* intermetallic Ca2Ag4InSn3 (P-4m2, #115): r2SCAN meta-GGA ρ × λ (worst axis) 22.6 ×10⁻¹⁶ Ω m²
* intermetallic SrPt2Al3 (C2/m, #12): r2SCAN meta-GGA ρ × λ (worst axis) 32.1 ×10⁻¹⁶ Ω m²